Calculated properties

According to DFT-r2SCAN, SrPt$_2$As$_2$ (I4/mmm, tetragonal) has a volume of the conventional unit cell of 205.8 Å³, a number of atoms in the cell of 10 and a volume per atom of 20.58 Å³.

According to rVV10, tungsten dioxydichloride (WO$_2$Cl$_2$) (Pmc2$_1$, orthorhombic) has a volume of the conventional unit cell of 239.7 Å³, a number of atoms in the cell of 10 and a volume per atom of 23.97 Å³.

At the DFT-r2SCAN level, TiAlSi (Cmcm, orthorhombic) shows a volume of the conventional unit cell of 178.4 Å³ and a number of formula units Z of 4.

According to DFT-PBE, LiPd2Mg (Fm-3m) has a volume of the conventional unit cell (16 atoms) of 237.4 Å³.

According to DFT-HSE06, Mg$_4$Cu$_3$Ga (P4/mmm, tetragonal) has a volume of the conventional unit cell (Z = 1) of 132.9 Å³.

At the r²SCAN+U level, CoVO$_3$ (Cc, monoclinic) shows a volume of the conventional unit cell of 198.2 Å³ and a number of atoms in the cell of 20.

According to DFT-PBEsol, CoAgAl$_2$ (P$\bar{3}$m1, trigonal) has a volume of the conventional unit cell (Z = 1) of 56.12 Å³ and a volume per atom of 14.03 Å³.

At the DFT-PBE level, Co$_8$Au$_2$Zn$_3$ (I$\bar{4}$3m, cubic) shows a volume of the conventional unit cell of 665.1 Å³ and a number of formula units Z of 4.

According to PET-MAD-S 1.6 (machine-learned potential), Y3Sn3Ge (Cmcm) has a volume of the conventional unit cell (Z = 4) of 736.9 Å³.

According to PET-OMAD-S (machine-learned potential), Nb (Fm-3m) has a volume of the conventional unit cell of 72.52 Å³ and a number of atoms in the cell of 4.

At the DFT-r2SCAN level, Ge$_2$ZrTiO$_6$ (I4mm, tetragonal) shows a volume of the conventional unit cell of 268.2 Å³ and a number of formula units Z of 2.

At the DFT-PBEsol level, Be$_2$Zn$_4$TeSe$_5$ (Cm, monoclinic) shows a volume of the conventional unit cell of 514.5 Å³ and a number of atoms in the cell of 24.

At the DFT-HSE06 level, ZnGaAlGeN$_4$ (Pc, monoclinic) shows a volume of the conventional unit cell of 177.6 Å³ and a number of formula units Z of 2.

According to DFT-r2SCAN, AgNbO3 (Pnma) has a volume of the conventional unit cell (20 atoms) of 244.8 Å³.

According to PET-OMat-S (machine-learned potential), potassium azide (KN$_3$) (P4/mmm, tetragonal) has a volume of the conventional unit cell of 73.02 Å³ and a number of atoms in the cell of 4.

According to DFT-PBEsol, Ca$_2$H$_2$S$_3$ (R$\bar{3}$m, rhombohedral) has a volume of the conventional unit cell (hexagonal axes, 21 atoms) of 407.0 Å³.